According to DFT (PBE), Ca₆NiAu₇ (R3̄) has a conventional cell volume (hexagonal axes) of 966.8 Å³, a number of atoms in the cell of 42 and a volume per atom of 23.02 Å³.

According to MACE-MPA-0 (machine-learned potential), LaBiFe2O6 (R3) has a cell volume (hexagonal axes, 30 atoms) of 384.0 Å³.

According to PET-MAD-S 1.6 (machine-learned potential), Ba2TeO (P4/mmm) has a unit cell volume (Z = 1) of 138.8 Å³.

According to PET-OMAD-S (machine-learned potential), ordered Cs₀.₅Rb₀.₅Cd₄As₃ (P2/m) has a conventional cell volume of 431.4 Å³, a number of atoms in the cell of 16 and a volume per atom of 26.96 Å³.

According to GFN1-xTB (tight binding), Ti3NbN4 (P4/mmm) has a volume of the conventional unit cell (8 atoms) of 68.41 Å³.

According to MACE-MPA-0 (machine-learned potential), Mo₃Mn₃Sn₂ (Pm) has a unit-cell volume of 124.7 Å³ and a number of formula units Z of 1.

According to DFT (PBE), HgCd₃S₂Se₂ (P3m1) has a cell volume V of 224.2 Å³, a number of formula units Z of 1 and a volume per atom of 28.02 Å³.

At the DFT (PBEsol) level, Ba2CaCu2ZnO6 (P4/mmm) shows a conventional cell volume of 181.5 Å³, a number of atoms in the cell of 12 and a volume per atom of 15.12 Å³.

According to r2SCAN meta-GGA, Ca₃InN₃ (P6₃/m) has a volume of the conventional unit cell of 240.7 Å³ and a number of formula units Z of 2.

According to r²SCAN-L, NaBrF (I4/mmm) has a cell volume of 229.0 Å³ and a number of formula units Z of 4.

At the r2SCAN meta-GGA level, FeNi6Si (Fm-3m) shows a volume of the conventional unit cell of 340.8 Å³, a number of atoms in the cell of 32 and a volume per atom of 10.65 Å³.

According to r2SCAN meta-GGA, CaMg₃Nb₅ (Cm) has a unit cell volume (Z = 16) of 3135 Å³.

According to TPSS, cubic ZrO2 (Fm-3m) has a unit cell volume of 133.1 Å³ and a number of formula units Z of 4.

According to r²SCAN+D3(BJ), Hg3Ga3S3Te2Se (P31m) has a cell volume V (12 atoms) of 301.7 Å³ and a volume per atom of 25.14 Å³.

According to DFT (PBEsol), SrAuAs (P6̄m2) has a volume of the conventional unit cell of 72.94 Å³ and a number of formula units Z of 1.

At the r²SCAN+U level, MnFe₂O₄ (R3m) shows a volume of the conventional unit cell (hexagonal axes) of 463.7 Å³ and a number of formula units Z of 6.